Calculated properties

When the 197Au Mössbauer parameters of Ca12AuZn6 in Im-3 is calculated with r²SCAN, the quadrupolar splitting for Au is 0.00 mm/s.
We ran r²SCAN on the 197Au Mössbauer spectrum of ErAu2In in Fm-3m and found that its quadrupolar splitting for Au is 0.00 mm/s.
When the 197Au Mössbauer parameters of Hf6PtAu in Pm-3 is calculated with r²SCAN, the quadrupolar splitting for Au is 0.00 mm/s.